compound; space group; system; theory; remark; result; measured
orthorhombic Fe3N2; No. 57; -; r2SCAN meta-GGA; -; calculated density 6.13 g cm⁻³; -
BiAsSe; C2/m; -; r²SCAN+rVV10; -; calculated density 7.30 g cm⁻³; -
tetragonal Sc4IrCu3; No. 123; -; r2SCAN meta-GGA; -; "calculated density 6.933 g cm⁻³; nearest-neighbor distance averaged over all atoms 2.791 angstrom; unit cell dimension a 3.215 angstrom; length of lattice vector c 13.04 angstrom; average distance from the Ir site to its 8 nearest neighbors 2.792 angstrom"; -
Sr2CuNiCoFeN4; P-1; -; r2SCAN meta-GGA; -; "calculated density 4.98 g cm⁻³; decomposition energy ΔEd (compound minus competing phases) 121 meV per atom; cohesive energy per atom 4.39 eV per atom"; -
cubic Pt7Pb; No. 225; -1% biaxial strain in the (110) plane; r2SCAN meta-GGA; -; "calculated density 20.19 g cm⁻³; nearest-neighbor distance averaged over all atoms 2.814 angstrom; distance from platinum to the closest atom in its first coordination shell 2.814 angstrom; distance from Pt to its farthest first-shell neighbor 2.888 angstrom; strain along the (110) plane normal 1.589 %"; -
orthorhombic FeB2; No. 63; -; r2SCAN meta-GGA; -; "calculated density 6.09 g cm⁻³; cohesive energy per atom 5.76 eV per atom; electronic DOS g(EF) 0.247 per eV per atom"; -
tetragonal YNbO4; No. 141; -; r2SCAN meta-GGA; -; "calculated density 4.67 g cm⁻³; decomposition energy ΔEd (compound minus competing phases) 121 meV per atom; cohesive energy per atom 6.99 eV per atom"; YNbO4 (β-fergusonite, C2/c): density = 5.57 g/cm³ (calculated from cell)
Cr3V5O12; I213; -; r²SCAN+U; -; calculated density 4.87 g cm⁻³; -
cubic Fe10AlB3; No. 225; -; r2SCAN meta-GGA; -; "calculated density 6.82 g cm⁻³; decomposition energy ΔEd (compound minus competing phases) 90 meV per atom; cohesive energy per atom 5.04 eV per atom; electronic DOS g(EF) 0.44 per eV per atom"; -
Ag3InAl2Se6; I-42d; -; HSE06 hybrid DFT; -; "calculated density 5.168 g cm⁻³; nearest-neighbor distance averaged over all atoms 2.484 angstrom; unit cell dimension a 6.053 angstrom; length of lattice vector c 33.90 angstrom"; -
Te-In-P glass (16 at.% In and 12 at.% P, balance Te); -; -; r²SCAN+rVV10; a learned potential made the glass; mass density (ρ) 5.47 g cm⁻³; -
hexagonal AlPO4; No. 187; -; SCAN; -; calculated density 2.25 g cm⁻³; AlPO4 (berlinite, P3121): density = 2.57 g/cm³